First-principles data

According to r2SCAN with spin–orbit coupling, cuprostibite (Cu₂Sb) (remark: The undoped crystal's own electrons and holes change the coefficient by 10 μV/K or more up to 10²¹ per cm³ at 300 K, up to 10²¹ at 600 K and up to 10²¹ at 900 K, and the second set's often at heavier doping and lower temperature too. Those values hang on the overlap, and on giving electrons and holes the same relaxation time. r2SCAN can close a real gap) has a undoped Seebeck coefficient with scattering by density of states (300 K) of 4 μV/K, a undoped Seebeck coefficient with scattering by density of states (600 K) of 4 μV/K and a undoped Seebeck coefficient with scattering by density of states (900 K) of 5 μV/K. According to HSE06 hybrid DFT, B₂Ir₃Tb (P6/mmm) has a undoped Seebeck coefficient with scattering by density of states (300 K) of -7 μV/K, a undoped Seebeck coefficient with scattering by density of states (600 K) of -12 μV/K and a undoped Seebeck coefficient with scattering by density of states (900 K) of -15 μV/K.